Computed values

When C4H14Cl2NO8Sm (No. 4) is calculated with r2SCAN meta-GGA, the powder d_eff is 0.34 pm/V, the d_max for E(2ω) ∥ E(ω) is 0.48 pm/V and the Miller coefficient is 0.092 pm/V.
We ran r2SCAN meta-GGA on LaGaSe2 (No. 6) and found that its powder d_eff is 35.8 pm/V, its d_max for E(2ω) ∥ E(ω) is 50.5 pm/V and its Miller coefficient is 0.029 pm/V.